Simulation summary

CaNiRh2B [P4/mmm, No. 123] by r2SCAN meta-GGA => energy above hull 89 meV/atom, cohesive energy 5.19 eV/atom, states at Fermi level 0.52 per eV per atom, unenhanced Sommerfeld coefficient 6.10 mJ/(mol K²), density 7.57 g/cm³
Ca2MnRhO6 [P21/m, No. 11] by r2SCAN+U => energy above hull 36 meV/atom, states at Fermi level 0.35 per eV per atom, unenhanced Sommerfeld coefficient 8.2 mJ/(mol K²), density 5.11 g/cm³
La4AlSi [R3m, No. 160] by r2SCAN meta-GGA => energy above hull 83 meV/atom, cohesive energy 4.38 eV/atom, states at Fermi level 0.86 per eV per atom, unenhanced Sommerfeld coefficient 12.18 mJ/(mol K²), density 5.43 g/cm³
LaIrGe [Pnma, No. 62] by r2SCAN meta-GGA => energy above hull 56 meV/atom, cohesive energy 5.87 eV/atom, states at Fermi level 0.53 per eV per atom, unenhanced Sommerfeld coefficient 3.78 mJ/(mol K²), density 10.75 g/cm³, formation energy with spin-orbit coupling -0.880 eV/atom
ScCu3 [Pm-3n, No. 223] by r2SCAN meta-GGA => energy above hull 32 meV/atom, cohesive energy 4.12 eV/atom, states at Fermi level 0.05 per eV per atom, unenhanced Sommerfeld coefficient 0.44 mJ/(mol K²), density 7.07 g/cm³
Sr2CuO4 [I4/mmm] by r2SCAN meta-GGA => energy above hull 33 meV/atom, cohesive energy 4.71 eV/atom, states at Fermi level 0.18 per eV per atom, unenhanced Sommerfeld coefficient 2.87 mJ/(mol K²), density 5.54 g/cm³
Ag5In3 [Cmmm, No. 65] by r2SCAN meta-GGA => energy above hull 41 meV/atom, cohesive energy 2.71 eV/atom, states at Fermi level 0.30 per eV per atom, unenhanced Sommerfeld coefficient 5.68 mJ/(mol K²), density 9.53 g/cm³
Fe2Ni [Cmcm, No. 63] by r2SCAN meta-GGA => energy above hull 61 meV/atom, cohesive energy 4.68 eV/atom, states at Fermi level 0.73 per eV per atom, unenhanced Sommerfeld coefficient 5.16 mJ/(mol K²), density 8.14 g/cm³